Calculated properties

tetragonal Y5PTe4 (space group I4/mmm); r2SCAN+rVV10; L* value 53; a* value 4; CIE b* -6; colour coordinate C* (CIELAB) 7